First-principles data

When RbCsSeO3 (P-3m1, No. 164) is calculated with DFT (r2SCAN), the unit cell volume (12 atoms) is 272.8 Å³.
When Al4ThNd (P6/mmm, No. 191) is calculated with DFT (r2SCAN), the unit cell volume (Z = 1) is 142.0 Å³.